Within HSE06, IrMnBi2O8 in Cmmm is found to have a sizes of the largest moments within atomic spheres (Mn) of 3.49 μB, a sizes of the largest moments within atomic spheres (Ir) of 0.61 μB and a sizes of the largest moments within atomic spheres (O) of 0.14 μB. ordered Mg0.125Cd0.875Te in F-43m was studied in HSE06, where its calculated band gap with spin-orbit coupling equals 1.46 eV. The (1 0 1) face of Mo4ThK4O16 in I41/a (terminated by O (out of KO), with K (out of KMo), Mo (out of KMo), 2 O, O, O, K (out of KO) and 2 O beneath, from the bulk band edges) was studied in HSE06, where its surface electron affinity equals 2.22 eV. Cu interstitial migration in MgO (charge state +1) was studied in HSE06 (remark: this method missed its lab check), where its migration barrier (in all three dimensions) equals 0.28 eV. Within r²SCAN, TlV8Se14S2 in P2/m is found to have a bulk modulus of 19 GPa. Within r²SCAN, YScAs2 in R-3m is found to have a density of 5.207 g/cm³, a mean distance to the nearest neighbour of 2.801 Å, a lattice constant a of 4.003 Å, a lattice constant c of 19.56 Å and a mean distance from the As site to its 6 nearest neighbours of 2.829 Å. Ca3La4O9 in R3 was studied in GW (G₀W₀@r²SCAN), where its quasiparticle weight at valence top equals 0.76 and its quasiparticle weight at conduction bottom equals 0.82. Within r²SCAN, UGeH in Cmcm is found to have a volume of 16.1 Å³/atom.